DFT results

Calculations on wurtzite aluminum antimonide with PBE+D3 yield a cell volume V of 118.1 Å³ and a number of formula units Z of 2.
Calculations on LaPaB8 (P42/mnm) with GGA-PBEsol yield a cell volume V of 415.6 Å³ and a number of formula units Z of 4.